formula, functional, remark, electronic DOS g(E_F) [per eV per atom], γ_bare [×10⁻⁴ k_B/K per atom]
"amorphous W–Ni–B–P (40 at.% W, 30 at.% Ni, 10 at.% B and 20 at.% P)", r2SCAN, a learned potential made the glass, 0.52, 1.4